Computed values

Li₂Nb₂Se₃S (No. 156), -1.5% strain applied along the [11-20] axis
functional: PET-OMAD-S+D3(BJ) (machine-learned potential)
lowest zone-center optical phonon frequency (negative if imaginary): 55.86 cm-1

NbNiGe (P63mc)
functional: PET-OMat-S (machine-learned potential)
lowest zone-center optical phonon frequency (negative if imaginary): 136.9 cm-1

Ta₂Ir (No. 140)
functional: GGA-PBEsol
lowest zone-center optical phonon frequency (negative if imaginary): 91.42 cm-1
ρab (phonon-limited, 300 K): 73.73 μΩ·cm
phonon-limited electrical resistivity ρc at 300 K: 62.47 μΩ·cm
λe-ph: 0.650
electron mean free path (EMFP) at 300 K: 2.292 nm

YSc2InN4 (Pmmm)
functional: PET-OMAD-S (machine-learned potential)
lowest zone-center optical phonon frequency (negative if imaginary): 122.7 cm-1

Ag2MnPbTe4 (I-42m)
functional: r²SCAN
lowest zone-center optical phonon frequency (negative if imaginary): 32.43 cm-1

TiW2CN2 (P3m1)
functional: GGA-PBEsol
lowest zone-center optical phonon frequency (negative if imaginary): 121.6 cm-1

CuAlS₂ (No. 194), +2.4% [11-20] uniaxial strain, lateral dimensions fixed
functional: GAM
lowest zone-center optical phonon frequency (negative if imaginary): 28.06 cm-1
⟨ε∞⟩: 6.042
n∞ (orientational average): 2.458
expt.: unstrained CuAlS2 (chalcopyrite, I-42d): refractive index 2.4

GaAl₃As₄ (No. 156)
functional: r²SCAN
lowest zone-center optical phonon frequency (negative if imaginary): 56.51 cm-1
⟨ε∞⟩: 8.884
n∞ (orientational average): 2.981
expt.: Al0.75Ga0.25As (alloy, F-43m): refractive index 3.08 (film, at 1310 nm, m-line grating coupling)